First-principles data

Compound  Symmetry  Functional  Result
C15 Co2Nb  Fd-3m  DFT (r2SCAN)  cell volume 296.8 Å³; number of atoms in the cell 24
rock-salt EuSe  Fm-3m  vdW-DF2  cell volume 249.2 Å³; number of formula units Z 4; volume per atom 31.15 Å³
L11 PtCu  R-3m  SevenNet-l3i5 (machine-learned potential)  cell volume (hexagonal axes) 84.09 Å³; number of formula units Z 3
vacancy-ordered double perovskite HfCs2I6  -  DFT (r2SCAN)  cell volume (Z = 4) 1646 Å³